First-principles data

r2SCAN predicts that Ca6Sn2ON [Fm-3m] has an intrinsic resistivity at 300 K of 36.0 μΩ·cm.
PBEsol gives tetragonal CaZrPd2 [P4/mmm, tetragonal] an intrinsic resistivity at 300 K of 17.6 μΩ·cm.
r2SCAN gives rhombohedral Zr3Mo2 [R-3m, rhombohedral] (on the lattice of Ti3Mo2) an intrinsic resistivity at 300 K of 30.6 μΩ·cm.
PBEsol predicts that hexagonal CaGa2Si2 [P63/mmc, hexagonal] has an intrinsic resistivity at 300 K of 38.8 μΩ·cm.
r2SCAN gives AuCu3-type LuGa3 an intrinsic resistivity at 300 K of 12.6 μΩ·cm. In the lab, it shows a resistivity of 11.2 μΩ cm (AuCu3 type, single crystal, 300 K, four-probe dc).
r2SCAN gives orthorhombic Ta2VB4 [Immm, orthorhombic] an intrinsic resistivity at 300 K of 13.4 μΩ·cm.
r2SCAN predicts that rhombohedral Zr3ON [R-3, rhombohedral] has an intrinsic resistivity at 300 K of 79.0 μΩ·cm.
PBEsol predicts that hexagonal CaPtCu4 [P-6m2, hexagonal] has an intrinsic resistivity at 300 K of 8.0 μΩ·cm.
r2SCAN gives palladium cobaltate delafossite an intrinsic resistivity at 300 K of 5.2 μΩ·cm. As measured, it has a resistivity of 2100 μΩ cm (delafossite, along c, 298 K).
PBEsol gives monoclinic Co5Ga [C2/m, monoclinic] an intrinsic resistivity at 300 K of 6.5 μΩ·cm.
PBEsol predicts that hexagonal YRuP [P-62m, hexagonal] (remark: doubtful) has an intrinsic resistivity at 300 K of 23.3 μΩ·cm.
r2SCAN predicts that tetragonal Ho2CdGe2 [P4/mbm, tetragonal] has an intrinsic resistivity at 300 K of 39.0 μΩ·cm.
PBEsol gives LaGaZn [C2/m] (on the lattice of LaGaAl) an intrinsic resistivity at 300 K of 78.8 μΩ·cm.
PBEsol gives tetragonal TiTaRu4Al2 [P4/mmm, tetragonal] an intrinsic resistivity at 300 K of 19.3 μΩ·cm.
PBEsol gives trigonal Nb4V2Mo3 [P-3m1, trigonal] an intrinsic resistivity at 300 K of 13.8 μΩ·cm.
PBEsol predicts that tetragonal LaMnGe [P4/nmm, tetragonal] has an intrinsic resistivity at 300 K of 120.0 μΩ·cm.
r2SCAN gives trigonal Y2ZrN3 [P-3m1, trigonal] an intrinsic resistivity at 300 K of 22.0 μΩ·cm.
PBEsol predicts that rock-salt zirconium nitride [Fm-3m, cubic] has an intrinsic resistivity at 300 K of 11.1 μΩ·cm. Measurements on it find a resistivity of 13.6 μΩ cm (rock-salt, bulk, approximate).
r2SCAN predicts that ZrRuSb [F-43m] has an intrinsic resistivity at 300 K of 63.0 μΩ·cm.
r2SCAN gives Ti3Ni4Zn [R-3m] an intrinsic resistivity at 300 K of 100.0 μΩ·cm.
PBEsol predicts that tetragonal Ni4Pd5 [I4/mmm, tetragonal] has an intrinsic resistivity at 300 K of 4.3 μΩ·cm.
r2SCAN predicts that cubic CuBe [Pm-3m, cubic] has an intrinsic resistivity at 300 K of 3.9 μΩ·cm.
PBEsol predicts that GaP3 [R-3m] has an intrinsic resistivity at 300 K of 69.2 μΩ·cm.
PBEsol + SOC predicts that orthorhombic CaRhSn2 [Cmcm, orthorhombic] has an intrinsic resistivity at 300 K of 20.0 μΩ·cm.